ordered Pd3Sn0.75Si0.25 (#123) by r2SCAN meta-GGA -> density of states at the Fermi energy 0.23 per eV per atom